{"formula": "monoclinic Zr₂GeS₅Te", "sg": "#8", "xc": "r²SCAN+rVV10", "mean distance from Ge to its 6 nearest neighbours [Å]": 2.686, "mean distance from Zr to its 6 nearest neighbours [Å]": 2.643}
{"formula": "Ca2PtSnO6", "sg": "P21/c", "xc": "r2SCAN meta-GGA", "mean Bader basin volume (Ca) [Å³]": 11.3, "mean Bader basin volume (Pt) [Å³]": 12.5, "mean Bader basin volume (Sn) [Å³]": 9.8, "mean Bader basin volume (O) [Å³]": 12.5}
{"formula": "orthorhombic SrCuO₂", "xc": "r²SCAN with the gap of HSE06, with independent particles", "film's extinction coefficient k at 248 nm": 0.81, "film's refractive index n at 248 nm": 1.49}
{"formula": "trigonal Nb₃Fe₈Rh", "sg": "#156", "xc": "r²SCAN with spin–orbit coupling", "orbital moments (spins along a, Rh) [μB]": 0.081}